Simulation summary

Q: What does r²SCAN give for NaBa4B3N6 [Im-3m]?
A: The mean longitudinal optical phonon energy is 44 meV.

Q: What does r²SCAN give for BaCeN2 (barium cerium nitride) [P63/mmc, no. 194]?
A: The mean longitudinal optical phonon energy is 56 meV.

Q: What does r²SCAN give for In2GeS4 [Pnma, no. 62]?
A: The mean longitudinal optical phonon energy is 34 meV.

Task: estimate the r²SCAN+rVV10 and r²SCAN result for CdZn2Se3 (cadmium zinc selenide) [Cc, no. 9].
Answer: mean longitudinal optical phonon energy 29 meV

Task: estimate the r²SCAN+rVV10 and r²SCAN result for Sr2ScAlSe5 (strontium scandium aluminum selenide) [Cmc21, no. 36].
Answer: mean longitudinal optical phonon energy 25 meV

Task: estimate the r²SCAN+rVV10 and r²SCAN result for Ba2HfTe2S2 [I4/mmm, no. 139].
Answer: mean longitudinal optical phonon energy 26 meV